{"formula": "ZnAu7Ca2", "sg": "P-4m2", "xc": "r2SCAN", "ΔE_hull [meV/atom]": 72, "atomisation energy per atom [eV atom⁻¹]": 3.45, "N(EF) [per eV per atom]": 0.39, "bare Sommerfeld coefficient [mJ/(mol K²)]": 9.2, "D_calc [g/cm^3]": 12.16, "heat of formation with spin-orbit effects included [eV atom⁻¹]": -0.491}
{"formula": "Cu8Ni2RhRu", "sg": "I4/mmm", "xc": "PBEsol+DMFT", "Sommerfeld coefficient γ [mJ/(mol K²)]": 39.20}
{"formula": "La3TeO9B", "sg": "P6_3", "xc": "r2SCAN", "CV,m at 50 K [J/(mol K)]": 48, "CV,m at 100 K [J/(mol K)]": 119, "CV,m at 200 K [J/(mol K)]": 210, "CV,m at 298 K [J/(mol K)]": 259, "CV,m at 600 K [J/(mol K)]": 316, "CV,m at 1000 K [J/(mol K)]": 336}
{"formula": "amorphous As-Se-Ge (35 at.% Se and 25 at.% Ge, balance As)", "xc": "r²SCAN+rVV10", "remark": "a learned potential made the glass", "vibrational entropy at 300 K [k_B per atom]": 4.63, "ZPE [meV/atom]": 28.4}
{"formula": "Mg2CoIr5B2", "sg": "P4/mbm", "xc": "r2SCAN", "CV,m at 50 K [J/(mol K)]": 56, "CV,m at 100 K [J/(mol K)]": 125, "CV,m at 200 K [J/(mol K)]": 190, "CV,m at 298 K [J/(mol K)]": 216, "CV,m at 600 K [J/(mol K)]": 240, "CV,m at 1000 K [J/(mol K)]": 246}
{"formula": "SnGa2Ca2", "sg": "Cmmm", "xc": "r2SCAN", "ΔE_hull [meV/atom]": 103, "atomisation energy per atom [eV atom⁻¹]": 3.18, "N(EF) [per eV per atom]": 0.40, "bare Sommerfeld coefficient [mJ/(mol K²)]": 4.65, "D_calc [g/cm^3]": 4.72, "heat of formation with spin-orbit effects included [eV atom⁻¹]": -0.558}
{"formula": "CuAuGe", "sg": "I-4m2", "xc": "PET-MAD, harmonic, at constant volume, on a structure that the potential relaxed and DFT didn't", "constant-volume heat capacity CV at 298 K (MLIP, harmonic approximation) [J/(mol K)]": 71.7}
{"formula": "InZr3CN", "sg": "P-3m1", "xc": "r2SCAN", "ΔE_hull [meV/atom]": 33, "atomisation energy per atom [eV atom⁻¹]": 6.48, "N(EF) [per eV per atom]": 0.42, "bare Sommerfeld coefficient [mJ/(mol K²)]": 5.94, "D_calc [g/cm^3]": 7.11}